DFT results

alpha-cristobalite SiO2 in P41212 by r2SCAN+rVV10 -> unit cell volume 161.8 Å³, number of atoms in the cell 12, volume per atom 13.48 Å³
InSbSeTe₂ in No. 44 by PBEsol -> conventional cell volume 568.5 Å³, number of atoms in the cell 20
Ni₂ZnSi₂ in No. 164 by r2SCAN -> volume of the unit cell (5 atoms) 62.30 Å³, volume per atom 12.46 Å³
GdSbSO₂ in No. 8 by SevenNet-l3i5 (machine-learned potential) -> unit-cell volume 408.5 Å³, number of formula units Z 4
Zr₃Zn in No. 221 by r2SCAN -> unit cell volume 81.92 Å³, number of formula units Z 1
PdTe2 in Pa-3 by PBEsol -> unit-cell volume 284.0 Å³, number of atoms in the cell 12
Ga₂BP₂Sb in No. 156 by RPBE -> cell volume V 127.0 Å³, number of atoms in the cell 6
InB₃P₄ in No. 215 by AM05 -> unit cell volume (8 atoms) 118.6 Å³
SnGe in No. 186 by PBE -> conventional cell volume 119.4 Å³, number of formula units Z 2, volume per atom 29.84 Å³
Mg2AlB6 in Pbam by r2SCAN -> unit cell volume (36 atoms) 335.9 Å³, volume per atom 9.330 Å³
HfTiO4 in P-4m2 by MACE-MPA-0 (machine-learned potential) -> conventional cell volume (6 atoms) 64.27 Å³, volume per atom 10.71 Å³
Ti₂HfCN₂ in No. 71 by PBE -> cell volume 127.2 Å³, number of atoms in the cell 12
Ge2Bi2Se5 in R3m by r2SCAN+rVV10 -> cell volume V (hexagonal axes, 27 atoms) 718.7 Å³
NiPtAs in P-62m by r2SCAN -> volume of the unit cell (9 atoms) 130.1 Å³, volume per atom 14.46 Å³
Ni₃Hg₂Ga in No. 123 by MACE-MPA-0 (machine-learned potential) -> unit cell volume (6 atoms) 88.18 Å³
Cd5Se3Te2 in C2/m by PET-OMAD-S (machine-learned potential) -> volume of the conventional unit cell 484.7 Å³, number of formula units Z 2
Mg₃GeO₄ in No. 12 by rev-vdW-DF2 -> volume of the unit cell 389.9 Å³, number of formula units Z 4, volume per atom 12.18 Å³
Ca₂ScNbO₆ in No. 225 by PBEsol -> unit cell volume (40 atoms) 507.9 Å³, volume per atom 12.70 Å³
SrNbO₃ in No. 140 by PBEsol -> conventional cell volume 262.7 Å³, number of atoms in the cell 20
CuAl₂SbO₆ in No. 2 by r2SCAN+rVV10 -> unit-cell volume (80 atoms) 799.2 Å³
RaMgSbH in P3m1 by PET-MAD-S 1.6 (machine-learned potential) -> cell volume V (4 atoms) 111.9 Å³
Sc₃Rh₃Ge₂Si in No. 189 by MACE-MPA-0 (machine-learned potential) -> unit cell volume 147.0 Å³, number of formula units Z 1
Sr₂La₂O₅ in No. 11 by r2SCAN -> conventional cell volume (Z = 4) 620.3 Å³, volume per atom 17.23 Å³
TiAl₅ in No. 12 by MACE-MPA-0 (machine-learned potential) -> unit cell volume (12 atoms) 193.5 Å³
NaCoGeO₄ in No. 11 by r2SCAN -> unit cell volume (14 atoms) 154.7 Å³, volume per atom 11.05 Å³
ScSb₃Se₄Te₂ in No. 8 by HSE06+D3 -> cell volume V 582.5 Å³, number of formula units Z 2
β-diniobium carbide by HSE06 -> unit-cell volume 124.3 Å³, number of formula units Z 3
NaLiRaSnSe₄ in No. 82 by r2SCAN -> unit cell volume 472.3 Å³, number of formula units Z 2, volume per atom 29.52 Å³
PbS₂ (lead(IV) sulfide) in No. 136 by PET-OMat-S (machine-learned potential) -> unit-cell volume (6 atoms) 165.4 Å³
La₃Ag₂NiGa₂Sn in No. 44 by r2SCAN+rVV10 -> cell volume V (36 atoms) 824.1 Å³
CsCdInTe₃ in No. 15 by r2SCAN+D3 -> cell volume 3873 Å³, number of atoms in the cell 96
NbGa₂O₄ in No. 74 by r2SCAN -> conventional cell volume 314.9 Å³, number of atoms in the cell 28